Simulation summary

- tetragonal CuCl [I4$_1$/amd]: DFT-r2SCAN formation energy -0.54 eV per atom; vs expt.: CuCl (zincblende, F-43m): formation enthalpy = -134.7 kJ/mol (298 K)
- cubic InP [F$\bar{4}$3m], -3% uniaxial strain along [001]: GW (G₀W₀@LDA) calculated smallest direct gap 1.185 eV; vs expt.: unstrained InP (cubic (-43m), F-43m): band gap = 1.35 eV
- tetragonal Rb$_3$SiF$_7$ [P4/mbm]: DFT-r2SCAN formation energy -3.33 eV per atom
- rhombohedral Ca$_2$LaPd$_2$ [R$\bar{3}$]: DFT-r2SCAN spin polarisation of the current, negative for the minority spin 0.0 %, lowest plasma frequency of any direction 1.85 eV, highest plasma frequency of any direction 2.03 eV, resistivity times mean free path 34.8 10⁻¹⁶ Ω m², resistivity times mean free path, along the best axis 32.7 10⁻¹⁶ Ω m², resistivity times mean free path, along the worst axis 36.0 10⁻¹⁶ Ω m²
- face-centered cubic Pd, +2.25% biaxial strain in the (001) plane: MEAM (force field) energy relative to the unstrained cell 5.828 meV/atom, mean in-plane stress, positive in tension 2.650 GPa
- orthorhombic LiHCl$_2$ [Pnnm]: DFT (LDA) depth of absorption at 30.4 nm by TDDFT 333.8 nm, depth of absorption at 58.4 nm by TDDFT 11.9 nm, reflectance at 30.4 nm by TDDFT 0.29 %, reflectance at 58.4 nm by TDDFT 9.1 %, depth of absorption at 30.4 nm over that at 58.4 nm 28.1
- Bi$_3$Ba$_2$K$_2$Rb [#121]: r²SCAN+rVV10 volume 43.5 Å³ per atom
- Ba3HfTi2O9 [Amm2], -2.4% uniaxial strain along [001]: DFT-PBEsol electron effective mass 1.51 electron masses
- Ac3ScO6 [P21/c]: DFT-r2SCAN volume 16.6 Å³ per atom
- trigonal CaPb$_2$P$_2$ [P$\bar{3}$m1]: PET-MAD-S 1.6 (machine-learned potential) shear modulus (Hill average) 13.86 GPa, Young's modulus (Hill average) 36.45 GPa, elastic constant C11 76.37 GPa, elastic constant C12 25.93 GPa, elastic constant C13 17.06 GPa, elastic constant C33 40.45 GPa
- tetragonal BaIr$_2$As$_2$ [I4/mmm]: DFT-PBE magnetic moment 0.00 μB per atom
- rhombohedral Lu$_2$SiI$_2$ [R$\bar{3}$m]: r²SCAN+rVV10 barrier to sliding 1.17 meV/Å²